Simulation summary

At the r2SCAN level, CCrGaY2 (space group P4/mmm, no. 123) shows a ρλ product along the least favorable axis of 39.0 ×10⁻¹⁶ Ω m².